Simulation summary

With HSE06+D3(BJ), we obtain for TiSe3 (P2_1/m, no. 11) (+1.2% shear deformation between [010] and [100]) a calculated band-gap energy of 0.5 eV.